First-principles data

1. KNaTe [Pnma]: r2SCAN shear modulus 11 GPa, modulus of elasticity 29 GPa
2. B2 RhHf: r2SCAN shear modulus 25 GPa, modulus of elasticity 72 GPa
3. tetragonal Zn₃Pt₄Sc [No. 139]: r2SCAN shear modulus 73.3 GPa, modulus of elasticity 194 GPa, Poisson coefficient 0.33, density ρ 14.3 g/cm³, B 185 GPa, A^U 0.58
4. trigonal Sn₂InTe₃ [No. 164]: r2SCAN+rVV10 shear modulus 21.2 GPa, modulus of elasticity 55.3 GPa, Poisson coefficient 0.30, density ρ 6.59 g/cm³, B 47.2 GPa, A^U 2.4
5. tetragonal Cr₂CaAs₂ [No. 139]: r2SCAN shear modulus 23.7 GPa, modulus of elasticity 63.2 GPa, Poisson coefficient 0.33, density ρ 5.03 g/cm³, B 61.9 GPa, A^U 0.39
6. rhombohedral PdNi₂Si₄ [No. 166]: r2SCAN shear modulus 70.4 GPa, modulus of elasticity 186 GPa, Poisson coefficient 0.32, density ρ 5.88 g/cm³, B 170 GPa, A^U 0.76
7. monoclinic AlAg₂La₂ [No. 12]: r2SCAN shear modulus 13.0 GPa, modulus of elasticity 36.1 GPa, Poisson coefficient 0.39, density ρ 6.60 g/cm³, B 53.6 GPa, A^U 1.1
8. orthorhombic GaPtEr [No. 62]: r2SCAN shear modulus 35.8 GPa, modulus of elasticity 98.4 GPa, Poisson coefficient 0.37, density ρ 12.6 g/cm³, B 127 GPa, A^U 1.1
9. cubic MnBa₂TeO₆ [No. 225]: r2SCAN+U shear modulus 70 GPa, modulus of elasticity 177 GPa
10. triclinic Mn₂C₃O₉ [No. 1]: r2SCAN+U shear modulus 17.9 GPa, modulus of elasticity 45.5 GPa, Poisson coefficient 0.27, density ρ 2.66 g/cm³, B 28.5 GPa, A^U 1.5
11. cubic Ga₁₂PdLu₄ [No. 229]: r2SCAN shear modulus 57.8 GPa, modulus of elasticity 143 GPa, Poisson coefficient 0.24, density ρ 9.02 g/cm³, B 90.5 GPa, A^U 0.00
12. trigonal Ru₂NaRb₃O₈ [No. 164]: r2SCAN shear modulus 16.9 GPa, modulus of elasticity 42.6 GPa, Poisson coefficient 0.26, density ρ 4.03 g/cm³, B 29.2 GPa, A^U 0.64